DFT results

## V2Mo2O11 (R-3m)
HSE06+SOC results
undoped conductivity over relaxation time (a, 900 K): 0.00040 ×10¹⁸ per Ω m s
undoped conductivity over relaxation time (c, 900 K): 0.00011 ×10¹⁸ per Ω m s

## PbSe2 (I4/mcm)
r²SCAN+SOC results
remark: The undoped crystal's own electrons and holes change the coefficient by 10 μV/K or more up to 10²⁰ per cm³ at 300 K, up to 10²⁰ at 600 K and up to 10²⁰ at 900 K, and the second set's often at heavier doping and lower temperature too. Those values, of which some even have their sign reversed, hang on the overlap, and on giving electrons and holes the same relaxation time. r2SCAN can close a real gap. HSE06 gives these bands no gap
undoped conductivity over relaxation time (300 K): 7.9 ×10¹⁸ per Ω m s
undoped conductivity over relaxation time (600 K): 11 ×10¹⁸ per Ω m s
undoped conductivity over relaxation time (900 K): 16 ×10¹⁸ per Ω m s

## YInSeS (P-6m2)
HSE06+SOC results
undoped conductivity over relaxation time (600 K): 4.8e-05 ×10¹⁸ per Ω m s
undoped conductivity over relaxation time (900 K): 0.0043 ×10¹⁸ per Ω m s

## PbSnTe2 (R-3m)
HSE06+SOC results
undoped conductivity over relaxation time (300 K): 0.30 ×10¹⁸ per Ω m s
undoped conductivity over relaxation time (600 K): 1.7 ×10¹⁸ per Ω m s
undoped conductivity over relaxation time (900 K): 4.7 ×10¹⁸ per Ω m s

## AgCuO2 (C2/m)
HSE06+SOC results
undoped conductivity over relaxation time (best conducting, 600 K): 0.017 ×10¹⁸ per Ω m s
undoped conductivity over relaxation time (best conducting, 900 K): 0.43 ×10¹⁸ per Ω m s
undoped conductivity over relaxation time (second, 600 K): 0.0070 ×10¹⁸ per Ω m s
undoped conductivity over relaxation time (second, 900 K): 0.18 ×10¹⁸ per Ω m s
undoped conductivity over relaxation time (third, 600 K): 0.0024 ×10¹⁸ per Ω m s
undoped conductivity over relaxation time (third, 900 K): 0.053 ×10¹⁸ per Ω m s

## Li2IrIn (F-43m)
r²SCAN+SOC results
remark: The undoped crystal's own electrons and holes change the coefficient by 10 μV/K or more up to 10²¹ per cm³ at 300 K, up to 10²¹ at 600 K and up to 10²¹ at 900 K, and the second set's often at heavier doping and lower temperature too. Those values, of which some even have their sign reversed, hang on the overlap, and on giving electrons and holes the same relaxation time. HSE06 gives these bands no gap
undoped conductivity over relaxation time (300 K): 690 ×10¹⁸ per Ω m s
undoped conductivity over relaxation time (600 K): 680 ×10¹⁸ per Ω m s
undoped conductivity over relaxation time (900 K): 680 ×10¹⁸ per Ω m s

## Cu2WSe4 (P-42m)
r²SCAN+SOC results
remark: The undoped crystal's own electrons and holes change the coefficient by 10 μV/K or more up to 10¹⁸ per cm³ at 900 K, and the second set's often at heavier doping and lower temperature too. Those values hang on the gap, and on giving electrons and holes the same relaxation time. r2SCAN usually makes a gap too narrow. HSE06 gives these bands a gap of 1.59 eV
undoped conductivity over relaxation time (a, 600 K): 0.00034 ×10¹⁸ per Ω m s
undoped conductivity over relaxation time (a, 900 K): 0.019 ×10¹⁸ per Ω m s
undoped conductivity over relaxation time (c, 600 K): 0.00034 ×10¹⁸ per Ω m s
undoped conductivity over relaxation time (c, 900 K): 0.020 ×10¹⁸ per Ω m s

## Zn(NH3)2Se4 (P21)
HSE06+SOC results
undoped conductivity over relaxation time (best conducting, 900 K): 0.00034 ×10¹⁸ per Ω m s
undoped conductivity over relaxation time (second, 900 K): 0.00015 ×10¹⁸ per Ω m s
undoped conductivity over relaxation time (third, 900 K): 5.5e-05 ×10¹⁸ per Ω m s

## CuInSnS4 thiospinel (Imma)
HSE06+SOC results
undoped conductivity over relaxation time (900 K): 0.0050 ×10¹⁸ per Ω m s

## Ge3TeSe2 (P21/m)
r²SCAN+SOC results
remark: The undoped crystal's own electrons and holes change the coefficient by 10 μV/K or more up to 10¹⁸ per cm³ at 300 K, up to 10¹⁹ at 600 K and up to 10²⁰ at 900 K, and the second set's often at heavier doping and lower temperature too. Those values, of which some even have their sign reversed, hang on the gap, and on giving electrons and holes the same relaxation time. r2SCAN usually makes a gap too narrow. HSE06 gives these bands a gap of 0.42 eV
undoped conductivity over relaxation time (third, 300 K): 0.011 ×10¹⁸ per Ω m s
undoped conductivity over relaxation time (third, 600 K): 0.22 ×10¹⁸ per Ω m s
undoped conductivity over relaxation time (third, 900 K): 0.70 ×10¹⁸ per Ω m s

## ordered Ga0.5Al0.5Sb (P-4m2)
HSE06+SOC results
undoped conductivity over relaxation time (a, 600 K): 0.0010 ×10¹⁸ per Ω m s
undoped conductivity over relaxation time (a, 900 K): 0.031 ×10¹⁸ per Ω m s
undoped conductivity over relaxation time (c, 600 K): 0.00099 ×10¹⁸ per Ω m s
undoped conductivity over relaxation time (c, 900 K): 0.029 ×10¹⁸ per Ω m s

## ZrIrBi (F-43m)
r²SCAN+SOC results
remark: The undoped crystal's own electrons and holes change the coefficient by 10 μV/K or more up to 10¹⁸ per cm³ at 600 K and up to 10¹⁹ at 900 K, and the second set's often at heavier doping and lower temperature too. Those values, of which some even have their sign reversed, hang on the gap, and on giving electrons and holes the same relaxation time. HSE06 gives these bands a gap of 0.77 eV
undoped conductivity over relaxation time (300 K): 0.00038 ×10¹⁸ per Ω m s
undoped conductivity over relaxation time (600 K): 0.057 ×10¹⁸ per Ω m s
undoped conductivity over relaxation time (900 K): 0.38 ×10¹⁸ per Ω m s

## Ca3Rh8B6 (Fmmm)
r²SCAN+SOC results
remark: The undoped crystal's own electrons and holes change the coefficient by 10 μV/K or more up to 10²¹ per cm³ at 300 K, up to 10²¹ at 600 K and up to 10²¹ at 900 K, and the second set's often at heavier doping and lower temperature too. Those values, of which some even have their sign reversed, hang on the overlap, and on giving electrons and holes the same relaxation time. r2SCAN can close a real gap
undoped conductivity over relaxation time (a, 300 K): 250 ×10¹⁸ per Ω m s
undoped conductivity over relaxation time (a, 600 K): 250 ×10¹⁸ per Ω m s
undoped conductivity over relaxation time (a, 900 K): 240 ×10¹⁸ per Ω m s
undoped conductivity over relaxation time (b, 300 K): 190 ×10¹⁸ per Ω m s
undoped conductivity over relaxation time (b, 600 K): 180 ×10¹⁸ per Ω m s
undoped conductivity over relaxation time (b, 900 K): 180 ×10¹⁸ per Ω m s

## W3MoSe4S4 (P3m1)
r²SCAN+SOC results
remark: The undoped crystal's own electrons and holes change the coefficient by 10 μV/K or more up to 10¹⁹ per cm³ at 900 K, and the second set's often at heavier doping and lower temperature too. Those values hang on the gap, and on giving electrons and holes the same relaxation time. r2SCAN usually makes a gap too narrow. HSE06 gives these bands a gap of 0.95 eV
undoped conductivity over relaxation time (600 K): 0.0051 ×10¹⁸ per Ω m s
undoped conductivity over relaxation time (900 K): 0.090 ×10¹⁸ per Ω m s

## CaCu4As2 (R-3m)
HSE06+SOC results
undoped conductivity over relaxation time (300 K): 180 ×10¹⁸ per Ω m s
undoped conductivity over relaxation time (600 K): 180 ×10¹⁸ per Ω m s
undoped conductivity over relaxation time (900 K): 170 ×10¹⁸ per Ω m s

## BiCuSe2 (Pnma)
r²SCAN+SOC results
remark: The undoped crystal's own electrons and holes change the coefficient by 10 μV/K or more up to 10¹⁹ per cm³ at 600 K and up to 10²⁰ at 900 K, and the second set's often at heavier doping and lower temperature too. Those values, of which some even have their sign reversed, hang on the gap, and on giving electrons and holes the same relaxation time. r2SCAN usually makes a gap too narrow
undoped conductivity over relaxation time (300 K): 0.0027 ×10¹⁸ per Ω m s
undoped conductivity over relaxation time (600 K): 0.30 ×10¹⁸ per Ω m s
undoped conductivity over relaxation time (900 K): 1.8 ×10¹⁸ per Ω m s

## BaCu2P4 (Fddd)
r²SCAN+SOC results
remark: The undoped crystal's own electrons and holes change the coefficient by 10 μV/K or more up to 10²¹ per cm³ at 300 K, up to 10²¹ at 600 K and up to 10²¹ at 900 K, and the second set's often at heavier doping and lower temperature too. Those values, of which some even have their sign reversed, hang on the overlap, and on giving electrons and holes the same relaxation time. r2SCAN can close a real gap. HSE06 gives these bands no gap
undoped conductivity over relaxation time (300 K): 43 ×10¹⁸ per Ω m s
undoped conductivity over relaxation time (600 K): 46 ×10¹⁸ per Ω m s
undoped conductivity over relaxation time (900 K): 50 ×10¹⁸ per Ω m s

## BaCuN (C2/c)
r²SCAN+SOC results
remark: The undoped crystal's own electrons and holes change the coefficient by 10 μV/K or more up to 10²⁰ per cm³ at 300 K, up to 10²⁰ at 600 K and up to 10²¹ at 900 K, and the second set's often at heavier doping and lower temperature too. Those values, of which some even have their sign reversed, hang on the gap, and on giving electrons and holes the same relaxation time. r2SCAN can close a real gap. HSE06 gives these bands a gap of 0.55 eV
undoped conductivity over relaxation time (best conducting, 300 K): 2.4 ×10¹⁸ per Ω m s
undoped conductivity over relaxation time (best conducting, 600 K): 5.4 ×10¹⁸ per Ω m s
undoped conductivity over relaxation time (best conducting, 900 K): 8.6 ×10¹⁸ per Ω m s
undoped conductivity over relaxation time (second, 300 K): 2.0 ×10¹⁸ per Ω m s
undoped conductivity over relaxation time (second, 600 K): 4.5 ×10¹⁸ per Ω m s
undoped conductivity over relaxation time (second, 900 K): 7.4 ×10¹⁸ per Ω m s

## Ge3Te2Se (P-3m1)
r²SCAN+SOC results
remark: The undoped crystal's own electrons and holes change the coefficient by 10 μV/K or more up to 10¹⁸ per cm³ at 300 K, up to 10¹⁹ at 600 K and up to 10²⁰ at 900 K, and the second set's often at heavier doping and lower temperature too. Those values hang on the gap, and on giving electrons and holes the same relaxation time. r2SCAN usually makes a gap too narrow. HSE06 gives these bands a gap of 0.29 eV
undoped conductivity over relaxation time (300 K): 0.58 ×10¹⁸ per Ω m s
undoped conductivity over relaxation time (600 K): 3.6 ×10¹⁸ per Ω m s
undoped conductivity over relaxation time (900 K): 10 ×10¹⁸ per Ω m s

## Ga2SiS (I-42d)
r²SCAN+SOC results
undoped conductivity over relaxation time (900 K): 0.00078 ×10¹⁸ per Ω m s

## Ba2YCu5S6 (C2/m)
r²SCAN+SOC results
remark: The undoped crystal's own electrons and holes change the coefficient by 10 μV/K or more up to 10¹⁸ per cm³ at 900 K, and the second set's often at heavier doping and lower temperature too. Those values hang on the gap, and on giving electrons and holes the same relaxation time. r2SCAN usually makes a gap too narrow. HSE06 gives these bands a gap of 1.83 eV
undoped conductivity over relaxation time (best conducting, 600 K): 0.00035 ×10¹⁸ per Ω m s
undoped conductivity over relaxation time (best conducting, 900 K): 0.021 ×10¹⁸ per Ω m s
undoped conductivity over relaxation time (second, 600 K): 0.00012 ×10¹⁸ per Ω m s
undoped conductivity over relaxation time (second, 900 K): 0.0076 ×10¹⁸ per Ω m s
undoped conductivity over relaxation time (third, 600 K): 4.4e-05 ×10¹⁸ per Ω m s
undoped conductivity over relaxation time (third, 900 K): 0.0024 ×10¹⁸ per Ω m s

## ThSiS (I4/mmm)
HSE06+SOC results
undoped conductivity over relaxation time (a, 300 K): 310 ×10¹⁸ per Ω m s
undoped conductivity over relaxation time (a, 600 K): 320 ×10¹⁸ per Ω m s
undoped conductivity over relaxation time (a, 900 K): 360 ×10¹⁸ per Ω m s
undoped conductivity over relaxation time (c, 300 K): 23 ×10¹⁸ per Ω m s
undoped conductivity over relaxation time (c, 600 K): 23 ×10¹⁸ per Ω m s
undoped conductivity over relaxation time (c, 900 K): 24 ×10¹⁸ per Ω m s

## Bi2Se3 (C2/m)
r²SCAN+SOC results
remark: The undoped crystal's own electrons and holes change the coefficient by 10 μV/K or more up to 10¹⁹ per cm³ at 600 K and up to 10²⁰ at 900 K, and the second set's often at heavier doping and lower temperature too. Those values, of which some even have their sign reversed, hang on the gap, and on giving electrons and holes the same relaxation time. r2SCAN usually makes a gap too narrow. HSE06 gives these bands a gap of 0.57 eV
undoped conductivity over relaxation time (best conducting, 300 K): 0.0018 ×10¹⁸ per Ω m s
undoped conductivity over relaxation time (best conducting, 600 K): 0.23 ×10¹⁸ per Ω m s
undoped conductivity over relaxation time (best conducting, 900 K): 1.4 ×10¹⁸ per Ω m s
undoped conductivity over relaxation time (second, 300 K): 0.0017 ×10¹⁸ per Ω m s
undoped conductivity over relaxation time (second, 600 K): 0.20 ×10¹⁸ per Ω m s
undoped conductivity over relaxation time (second, 900 K): 1.2 ×10¹⁸ per Ω m s

## PbS (Pm-3m)
HSE06+SOC results
undoped conductivity over relaxation time (300 K): 120 ×10¹⁸ per Ω m s
undoped conductivity over relaxation time (600 K): 120 ×10¹⁸ per Ω m s
undoped conductivity over relaxation time (900 K): 130 ×10¹⁸ per Ω m s